Computed values

δ-TiH2 (space group Fm-3m) by PET-OMat-S (machine-learned potential) -> volume of the conventional unit cell 86.84 Å³, number of formula units Z 4
ZrSiN2O (space group Cc) by SevenNet-l3i5 (machine-learned potential) -> volume of the conventional unit cell 315.0 Å³, number of atoms in the cell 20
Hf2Zr6ON (space group I4/mmm) by SevenNet-l3i5 (machine-learned potential) -> volume of the conventional unit cell (20 atoms) 380.5 Å³
triclinic C28H18N6 (space group P-1, triclinic) by HSE06+D3 -> volume of the conventional unit cell 515.9 Å³, number of atoms in the cell 52
orthorhombic PtMnCdCuO6 (space group Pmma, orthorhombic) by r2SCAN+rVV10 -> volume of the conventional unit cell 214.2 Å³, number of atoms in the cell 20, volume per atom 10.71 Å³
hexagonal GaZnBa (space group P-6m2, hexagonal) by vdW-DF3-opt1 -> volume of the conventional unit cell (3 atoms) 82.20 Å³, volume per atom 27.40 Å³
NaP3O8 (space group C2/m) by r2SCAN meta-GGA -> volume of the conventional unit cell 265.0 Å³, number of atoms in the cell 24
tetragonal Ga5Ba4LiSe12 (space group P-421c, tetragonal) by BEEF-vdW -> volume of the conventional unit cell 1287 Å³, number of atoms in the cell 44
hexagonal Pd3Nd2Sb4 (space group P63/mcm, hexagonal) by r2SCAN+rVV10 -> volume of the conventional unit cell (18 atoms) 433.4 Å³
MnFeCo2 (space group P2/m) by GGA-PBE -> volume of the conventional unit cell 46.17 Å³, number of atoms in the cell 4
hexagonal AlTi6SiC4 (space group P-6m2, hexagonal) by MACE-MPA-0 (machine-learned potential) -> volume of the conventional unit cell (Z = 1) 148.2 Å³
ZnHg2SSe2 (space group Cmc21) by PET-OMat-S (machine-learned potential) -> volume of the conventional unit cell (Z = 4) 644.0 Å³
KCd2Hg2As3 (space group R-3m) by MACE-MPA-0 (machine-learned potential) -> volume of the conventional unit cell (hexagonal axes) 667.4 Å³, number of formula units Z 3, volume per atom 27.81 Å³
trigonal MoSiC2 (space group P3m1, trigonal) by PW91 -> volume of the conventional unit cell 94.64 Å³, number of atoms in the cell 8
trigonal VNbTa3N5 (space group P3m1, trigonal) by MACE-MPA-0 (machine-learned potential) -> volume of the conventional unit cell 105.4 Å³, number of formula units Z 1
tetragonal MgKSb (space group P4/nmm, tetragonal) by r2SCAN meta-GGA -> volume of the conventional unit cell 191.5 Å³, number of formula units Z 2, volume per atom 31.91 Å³
trigonal Ru9Nb2Ta (space group P-3m1, trigonal) by SevenNet-0 (machine-learned potential) -> volume of the conventional unit cell 179.0 Å³, number of atoms in the cell 12
triclinic WSrO2N (space group P1, triclinic) by r2SCAN meta-GGA -> volume of the conventional unit cell (30 atoms) 378.0 Å³
CoIrPt4Ni2Si8 (space group Cm) by GGA-PBE -> volume of the conventional unit cell 450.3 Å³, number of atoms in the cell 32, volume per atom 14.07 Å³
Pt2GeSn (space group Fdd2) by SOGGA -> volume of the conventional unit cell (64 atoms) 1159 Å³, volume per atom 18.11 Å³
triclinic C4H14N3O12S2Tb (space group P-1, triclinic) by r2SCAN+rVV10 -> volume of the conventional unit cell (72 atoms) 748.1 Å³
tetragonal GaNiFeTa (space group I-4m2, tetragonal) by SevenNet-0 (machine-learned potential) -> volume of the conventional unit cell (8 atoms) 105.6 Å³
monoclinic ZnNa2SiO4 (space group Pc, monoclinic) by GGA-PBE -> volume of the conventional unit cell (Z = 2) 208.6 Å³, volume per atom 13.04 Å³
rhombohedral ordered Sn0.5Ge0.5S (space group R-3m, rhombohedral) by MACE-MPA-0 (machine-learned potential) -> volume of the conventional unit cell (hexagonal axes) 270.8 Å³, number of atoms in the cell 12